Computed values

Within optB88-vdW, YZrAg$_{4}$ (Cmmm, #65) is found to have an average DOS within approximately ±0.2 eV of the Fermi level of 0.553 states/eV per atom.
SrAu3Pb (P4/nmm) (on the lattice of SrAu3Ge) was studied in r²SCAN+rVV10+SOC, where its average DOS within approximately ±0.2 eV of the Fermi level equals 0.413 states/eV per atom.
Within HSE12s, VTaGe4 (C2/m) (at 20 GPa) is found to have an average DOS within approximately ±0.2 eV of the Fermi level of 0.255 states/eV per atom.
HfTiNbGe (P4mm, #99) (lattice parameters set to HfTiNbSn values) was studied in r²SCAN, where its average DOS within approximately ±0.2 eV of the Fermi level equals 0.767 states/eV per atom and its average Fermi velocity equals 3.250 10⁵ m/s.
V$_{2}$O (P$\bar{3}$m1, #164) was studied in r²SCAN, where its average DOS within approximately ±0.2 eV of the Fermi level equals 0.645 states/eV per atom, its average Fermi velocity equals 2.615 10⁵ m/s, its Drude plasma energy ħω_p averaged over directions equals 3.866 eV, its unscreened plasma energy in the basal plane equals 4.544 eV, its c-axis unscreened plasma energy equals 1.879 eV and its directionally averaged resistivity–mean free path product equals 11.81 10⁻¹⁶ Ω m².
Mg$_{2}$NbPd$_{3}$ (P4/mmm, #123) ((100) in-plane biaxial strain of +2%) was studied in optB86b-vdW, where its average DOS within approximately ±0.2 eV of the Fermi level equals 0.449 states/eV per atom and its ⟨σ$_{∥}$⟩ (tension positive) equals 4.458 GPa.
Within r²SCAN, Sc6RuP2 (P-62m) is found to have an average DOS within approximately ±0.2 eV of the Fermi level of 1.119 states/eV per atom.
Within HISS, TiTaCo$_{3}$Ag (R3m, #160) (lattice parameters set to TiTaCo$_{3}$Cu values) is found to have an average DOS within approximately ±0.2 eV of the Fermi level of 0.536 states/eV per atom.
Within LDA, Y$_{3}$ZrO (Pm$\bar{3}$m, #221) is found to have an average DOS within approximately ±0.2 eV of the Fermi level of 1.223 states/eV per atom, an isotropic shear modulus μ (Hill approximation) of 44.62 GPa, an E$_{VRH}$ of 114.6 GPa, a C11 of 125.5 GPa, a C12 of 70.37 GPa and a C44 of 61.58 GPa.
NbMo$_{2}$C (Cmcm, #63) (lattice parameters set to NbV$_{2}$C values) was studied in HSE06, where its average DOS within approximately ±0.2 eV of the Fermi level equals 0.419 states/eV per atom.
CaAl$_{2}$Ga$_{4}$ (I4/mmm, #139) (lattice parameters set to CaMg$_{2}$Ga$_{4}$ values) was studied in PBEsol, where its average DOS within approximately ±0.2 eV of the Fermi level equals 0.451 states/eV per atom.
TaMnRh$_{2}$ (P4/mmm, #123) was studied in HSE06 (remark: doubtful: it relaxed to a cell whose proportions differ from the given one's by over 8%), where its average DOS within approximately ±0.2 eV of the Fermi level equals 0.358 states/eV per atom, its spin polarization near the Fermi level equals -71.42 %, its isotropic shear modulus μ (Hill approximation) equals 95.11 GPa, its E$_{VRH}$ equals 249.2 GPa, its C11 equals 310.2 GPa and its C12 equals 142.4 GPa.
Ca$_{2}$IrCuN$_{2}$ (Pmmm, #47) was studied in optB88-vdW, where its average DOS within approximately ±0.2 eV of the Fermi level equals 0.320 states/eV per atom.
Within r²SCAN, Y2ZnIn (Fm-3m) is found to have an average DOS within approximately ±0.2 eV of the Fermi level of 0.637 states/eV per atom and an average Fermi velocity of 3.807 10⁵ m/s.
Within PBEsol, a (100) slab of Ba$_{2}$Fe$_{2}$OSe$_{2}$F$_{2}$ (I4/mmm, #139) (8.2 Å slab) is found to have an average DOS within approximately ±0.2 eV of the Fermi level of 0.536 states/eV per atom and a highest spin moment of any atom of 3.105 μ_B.
Within WC, MoMnFeAl (P4mm, #99) is found to have an average DOS within approximately ±0.2 eV of the Fermi level of 0.452 states/eV per atom and an average Fermi velocity of 2.468 10⁵ m/s.